Computed values

In5 Sn1 (#155) by r2SCAN → unit cell volume (hexagonal axes) 479.5 Å³, number of formula units Z 3
KAg4Hg3F12 (Im-3) by r2SCAN → unit cell volume (40 atoms) 651.6 Å³, volume per atom 16.29 Å³
Ge5 Nb2 Si1 Ta1 (#5) by PET-OMat-S (machine-learned potential) → unit cell volume (18 atoms) 291.3 Å³, volume per atom 16.18 Å³
Sc2AlN3 (Immm) by PET-OMAD-S (machine-learned potential) → unit cell volume (12 atoms) 123.2 Å³
K2HfI6 (P-3) by rev-vdW-DF2 → unit cell volume (9 atoms) 369.8 Å³
Cu2Al2SeTe3 (C2) by PET-MAD-S 1.6 (machine-learned potential) → unit cell volume 414.0 Å³, number of atoms in the cell 16
MoGe2C3 (P3m1) by r2SCAN → unit cell volume 73.75 Å³, number of atoms in the cell 6, volume per atom 12.29 Å³
Cr3 Si1 U2 (#194) by r2SCAN → unit cell volume 179.9 Å³, number of formula units Z 2
Bi1 Cs2 F6 Rb1 (#14) by r2SCAN → unit cell volume 465.8 Å³, number of formula units Z 2, volume per atom 23.29 Å³
In4 N2 P1 Sb1 (#115) by r²SCAN-L → unit cell volume (8 atoms) 178.3 Å³, volume per atom 22.29 Å³
Br1 Cl3 Ge2 (#7) by optB86b-vdW → unit cell volume 333.1 Å³, number of formula units Z 2
beta-CuCNS (R3m) by PBEsol → unit cell volume (hexagonal axes) 200.5 Å³, number of formula units Z 3, volume per atom 16.71 Å³